With r2SCAN with HSE06 band edges, we obtain for the RhSn2–SiGe(110) interface (remark: this method failed its lab check) an E_c − E_F at the interface of 0.76 eV and an E_F − E_v at the interface of 0.27 eV.
With r2SCAN+rVV10 with HSE06 band edges, we obtain for Re(0001) deposited on ZrO2(101) (tetragonal zirconia type) an E_c − E_F at the interface of 1.71 eV.
With r2SCAN+rVV10 with HSE06 band edges, we obtain for P-3m1 PtSe2(0001) on P63/mmc InGaO3(0001) (remark: this method failed a lab check: a barrier's change between two metals on one substrate) an E_c − E_F at the interface of 0.61 eV and an E_F − E_v at the interface of 2.69 eV.
With r2SCAN+rVV10 with HSE06 band edges, we obtain for monolayer GeSe on TiSe2 (remark: this method failed a lab check: a barrier's change between two contacts, against spectra) an E_c − E_F at the interface of 1.76 eV and an E_F − E_v at the interface of 0.112 eV.
With r2SCAN with hybrid band edges, we obtain for amorphous Hf2Ta2O9 on GaN (remark: a learned potential made the glass; this method failed a lab check: barrier for electrons) an electron injection barrier of 1.38 eV.
Calculations on TmAu(110) (Pm-3m) on top of SnO(001) (P4/nmm) with r2SCAN+rVV10 with HSE06 band edges (remark: this method failed a lab check: a barrier's change between two metals on one substrate; 4f levels left out) yield an E_c − E_F at the interface of -0.24 eV and an E_F − E_v at the interface of 0.48 eV.
Calculations on Zr5Ge3 on Ge(111) with r2SCAN with HSE06 band edges yield an E_c − E_F at the interface of 0.455 eV and an E_F − E_v at the interface of 0.198 eV.
Calculations on I4/m Ti5Se4(110) on Fm-3m CaO(100) with r2SCAN+rVV10 with HSE06 band edges (remark: this method failed a lab check: a barrier's change between two metals on one substrate) yield an E_c − E_F at the interface of 0.952 eV and an E_F − E_v at the interface of 4.36 eV.
Calculations on monolayer PdSe2 on Co(10-10) with r2SCAN+rVV10 with HSE06 band edges (remark: the sheet didn't stay whole; this method failed a lab check: a barrier's change between two contacts, against spectra) yield an E_c − E_F at the interface of 1.119 eV and an E_F − E_v at the interface of 1.126 eV.
Calculations on ML GeS/MoSi2(110) with r2SCAN+rVV10 with HSE06 band edges (remark: the sheet didn't stay whole; this method failed a lab check: a barrier's change between two contacts, against spectra) yield an E_c − E_F at the interface of 0.949 eV and an E_F − E_v at the interface of 1.45 eV.
With r2SCAN with HSE06 band edges, we obtain for the Ti2AlN–α-Ga2O3(0001) interface (remark: this method failed its lab check) an E_c − E_F at the interface of -0.49 eV and an E_F − E_v at the interface of 5.12 eV.
Calculations on BaMoO3(100) (Pm-3m) on top of Ca2Si(001) (Pnma) with r2SCAN+rVV10 with HSE06 band edges (remark: this method failed a lab check: a barrier's change between two metals on one substrate) yield an E_c − E_F at the interface of 0.64 eV and an E_F − E_v at the interface of 0.04 eV.
Calculations on Ni(111) deposited on rutile-type SnO2(101) with r2SCAN+rVV10 with HSE06 band edges yield an E_c − E_F at the interface of 0.0964 eV.
With r2SCAN+rVV10 with HSE06 band edges, we obtain for PtSi(101) (Pnma) on top of InGaAs2(112) (P-4m2) [zincblende (110)] (remark: this method failed a lab check: a barrier's change between two metals on one substrate) an E_c − E_F at the interface of 0.07 eV and an E_F − E_v at the interface of 0.49 eV.
Calculations on Sb(0001) on LaAlO3(11−20) (rhombohedral perovskite structure) with r2SCAN+rVV10 with HSE06 band edges yield an E_c − E_F at the interface of 2.00 eV.
Calculations on the Ta2C–InGaP2(110) interface with r2SCAN with HSE06 band edges (remark: this method failed its lab check) yield an E_c − E_F at the interface of 0.61 eV and an E_F − E_v at the interface of 1.13 eV.
Calculations on Pt(001) deposited on Zr-terminated orthorhombic perovskite-type SrZrO3(010) with r2SCAN+rVV10 with HSE06 band edges yield an E_c − E_F at the interface of 2.46 eV.
With r2SCAN+rVV10 with HSE06 band edges, we obtain for ML phosphorene/Bi(0001) (remark: this method failed a lab check: a barrier's change between two contacts, against spectra) an E_c − E_F at the interface of 0.501 eV and an E_F − E_v at the interface of 1.016 eV.
With r2SCAN+rVV10 with HSE06 band edges, we obtain for Pm-3m ScAl3(100) on I41/amd ScPO4(110) (remark: this method failed a lab check: a barrier's change between two metals on one substrate) an E_c − E_F at the interface of 1.54 eV and an E_F − E_v at the interface of 5.17 eV.
Calculations on the Ca2N–4H-SiC(0001) interface with r2SCAN with HSE06 band edges (remark: this method failed its lab check) yield an E_c − E_F at the interface of 1.24 eV and an E_F − E_v at the interface of 1.89 eV.
Calculations on Ni(100) (Fm-3m) on top of MgAl2O4(100) (Fd-3m) with r2SCAN+rVV10 with HSE06 band edges (remark: this method failed a lab check: a barrier's change between two metals on one substrate) yield an E_c − E_F at the interface of 3.09 eV and an E_F − E_v at the interface of 4.18 eV.
With r2SCAN+rVV10 with HSE06 band edges, we obtain for K(110) (Im-3m) on top of MoS2(0001) (P63/mmc) (remark: this method failed a lab check: a barrier's change between two metals on one substrate) an E_c − E_F at the interface of 0.40 eV and an E_F − E_v at the interface of 1.05 eV.
Calculations on the HfSi–BAs(110) interface with r2SCAN with HSE06 band edges (remark: this method failed a lab check: a barrier's change between two contacts on one III–V crystal; this method failed a lab check: a barrier's change between two nitrides or other such compounds on Si or Ge) yield an E_c − E_F at the interface of 1.45 eV and an E_F − E_v at the interface of 0.309 eV.
Calculations on ML BiOCl/MoSi2(110) with r2SCAN+rVV10 with HSE06 band edges (remark: this method failed a lab check: a barrier's change between two contacts, against spectra) yield an E_c − E_F at the interface of -0.447 eV and an E_F − E_v at the interface of 3.98 eV.